compound  space group  theory  remark  result
W3S5Se  No. 8  PET-OMAD-S+D3(BJ) (machine-learned potential)  -  cell volume (18 atoms) 303.8 Å³
Ba2EuAsO6  Fm-3m  r2SCAN meta-GGA  -  unit-cell volume (Z = 4) 566.4 Å³; volume per atom 14.16 Å³
Ta2CoNi6  No. 12  r2SCAN meta-GGA  -  unit cell volume (Z = 2) 214.6 Å³; volume per atom 11.92 Å³
K2LiTa6O12(PO4)3  P1  HSE06 hybrid DFT  -  unit cell volume 528.8 Å³; number of atoms in the cell 36
SrInGeH  No. 156  GGA-PBEsol  -  unit-cell volume 84.41 Å³; number of formula units Z 1
wurtzite MnTe  No. 186  PET-OMat-S (machine-learned potential)  not the ground state  cell volume (4 atoms) 129.3 Å³
CuSn3  No. 12  GGA-PBE  -  volume of the conventional unit cell 196.7 Å³; number of atoms in the cell 8
CsLu7Se11  Cmce  HSE06+D3  -  volume of the conventional unit cell 4154 Å³; number of formula units Z 8
Ca2ZnIn2  No. 12  r²SCAN+SOC  -  volume of the conventional unit cell (Z = 4) 532.9 Å³
Zr2Pt9Sb  No. 123  r2SCAN meta-GGA  -  volume of the unit cell (Z = 1) 197.0 Å³; volume per atom 16.42 Å³
LaRhIn2  No. 63  r2SCAN meta-GGA  -  conventional cell volume (Z = 4) 371.7 Å³
Na2AgBi3S6  No. 12  PET-MAD-S 1.6 (machine-learned potential)  -  unit cell volume 561.6 Å³; number of atoms in the cell 24
D022 TaAl3  -  EAM (force field)  -  unit-cell volume (Z = 2) 134.7 Å³
AgScSeS  No. 216  r2SCAN meta-GGA  -  volume of the unit cell (64 atoms) 1320 Å³
Ga2Al3PAs4  Imm2  r2SCAN meta-GGA  -  unit-cell volume 446.2 Å³; number of atoms in the cell 20; volume per atom 22.31 Å³
BiAl72O72N23  No. 156  r2SCAN meta-GGA  -  unit cell volume 1549 Å³; number of atoms in the cell 168
RbBiSTe  No. 160  DFT-LDA  -  conventional cell volume (hexagonal axes, Z = 3) 380.9 Å³; volume per atom 31.74 Å³
Pd5CdSe  No. 123  r2SCAN meta-GGA  -  cell volume 114.7 Å³; number of formula units Z 1
CdSe  P42/mnm  MACE-MPA-0 (machine-learned potential)  -  cell volume V 253.1 Å³; number of formula units Z 4
TiMo  Pm-3m  r2SCAN meta-GGA  -  conventional cell volume (2 atoms) 31.48 Å³; volume per atom 15.74 Å³
Hg2Cd  No. 139  r2SCAN meta-GGA  -  volume of the conventional unit cell 143.1 Å³; number of atoms in the cell 6
PtPdSi2  No. 11  GGA-PBEsol  -  conventional cell volume 118.9 Å³; number of formula units Z 2
LiNiCo3S4  No. 111  r2SCAN meta-GGA  -  volume of the conventional unit cell (9 atoms) 152.9 Å³
NaInO2  No. 166  rVV10  -  conventional cell volume (hexagonal axes) 154.4 Å³; number of atoms in the cell 12
Al2TeS2  I41md  r²SCAN+rVV10  -  unit-cell volume (20 atoms) 503.4 Å³
CaInAs  No. 189  GGA-PBE  -  cell volume V 234.8 Å³; number of atoms in the cell 9; volume per atom 26.09 Å³
NaAlPCl7  No. 146  GGA-PBE  -  conventional cell volume (hexagonal axes) 1048 Å³; number of atoms in the cell 30
BaCoSiO4  I-4  r²SCAN+U  -  unit cell volume 233.0 Å³; number of formula units Z 2; volume per atom 16.64 Å³
URu2Sb  No. 194  GGA-PBE  -  cell volume 155.9 Å³; number of atoms in the cell 8; volume per atom 19.49 Å³
TiSn3S4Te2Se2  No. 8  DFT-LDA  -  volume of the conventional unit cell 600.3 Å³; number of formula units Z 2; volume per atom 25.01 Å³
GaSCl  No. 62  r²SCAN+rVV10  -  conventional cell volume (Z = 4) 307.9 Å³
BAlN2  No. 156  GGA-PBEsol  -  unit-cell volume 32.87 Å³; number of formula units Z 1